DFT results

| Compound | Space group | Theory | Remark | Result |
|---|---|---|---|---|
| Ti2LaN3 | I4/mmm | DFT-r2SCAN | - | magnetic moment per formula unit 0.00 μB |
| Na6(SO4)2ClF | Fm-3m | DFT-r2SCAN | - | total spin moment per formula unit 0.00 μB |
| Li3NbO4 | P-1 | r2SCAN+rVV10 | - | magnetic moment 0.00 μB/formula unit |
| CsCl-type AuTi | - | DFT (LDA) | - | magnetic moment per formula unit 0.00 μB |
| Cr3TeBr7 | P3m1 | r2SCAN+rVV10 | - | net magnetic moment 9.00 μB per formula unit |
| W5Nb | Cmmm | rev-vdW-DF2 | - | net magnetic moment 0.00 μB per formula unit |
| CoRu2 | P63/mmc | DFT-PBE | doubtful; another spin order may be lower | total magnetic moment per formula unit 1.04 μB |
| Zn8MnMgO10 | P3m1 | PBE+U | another spin order may be lower | total moment μ_tot 4.98 μB per formula unit |
| V3Cr2Ru | P4/mmm | DFT-r2SCAN | - | magnetic moment per formula unit 0.58 μB |
| CsSbH | C2/m | r2SCAN+rVV10 | - | total spin moment per formula unit 0.00 μB |
| SnCu2Lu2 | P4/mbm | DFT-r2SCAN | - | total spin moment per formula unit 0.00 μB |
| Sn2AlCuP4 | I-4 | r2SCAN+rVV10 | - | magnetic moment per formula unit 0.00 μB |
| PtCo2O5 | C2/c | r2SCAN+U | - | total magnetic moment 0.00 μB per formula unit |
| NiPt2Y | P4/mmm | r2SCAN+SOC | - | total moment μ_tot 0.49 μB per formula unit |
| CaFeBiHfO6 | R3 | r2SCAN+rVV10 | not the ground state | magnetic moment per formula unit 5.0 μB |
| MnCrY2C4 | Pmm2 | DFT-r2SCAN | - | magnetic moment per formula unit 0.00 μB |
| MgAg4Bi2 | P3 | r2SCAN+rVV10 | - | total spin moment 0.00 μB per formula unit |
| Pd2CoFe3 | P4/mmm | DFT-r2SCAN | another spin order may be lower | magnetic moment 11.90 μB per formula unit |
| AuBaSb | P-6m2 | DFT-PBEsol | - | total magnetic moment 0.00 μB/formula unit |
| Ga4ZnCu11 | Pm-3m | DFT-r2SCAN | - | magnetic moment 0.00 μB per formula unit |
| IrSr3 | Cmcm | optB86b-vdW | - | total magnetic moment 0.00 μB per formula unit |
| PbSn11S24 | R-3 | HSE06+D3 | - | net moment 0.00 μB/formula unit |
| BaCoPtP2 | I-4m2 | DFT-HSE06 | another spin order may be lower | total magnetic moment 2.14 μB per formula unit |
| ZnMn3Ge2 | P6/mmm | HSE03 | another spin order may be lower | total magnetic moment 8.69 μB per formula unit |
| MnCo2Al | Fm-3m | WC | - | total spin moment 4.02 μB/formula unit |
| wurtzite-stannite CdCu2SiS4 | - | DFT-PBE | - | net magnetic moment 0.00 μB/formula unit |
| InTiF6 | R-3m | HISS | another spin order may be lower | total spin moment 1.00 μB/formula unit |
| YAsSe | P4/nmm | r2SCAN+rVV10 | - | total magnetic moment 0.00 μB/formula unit |
| CrLaMgO4 | P4/nmm | PBE+U | - | magnetic moment 0.00 μB/formula unit |
| PuPb2CsO6 | R3 | r2SCAN+U | - | total moment μ_tot 0.00 μB per formula unit |
| LiZnAsO4·H2O | Pna21 | r2SCANh | - | magnetic moment per formula unit 0.00 μB |
| NbH | I-4m2 | DFT-r2SCAN | - | total magnetic moment per formula unit 0.00 μB |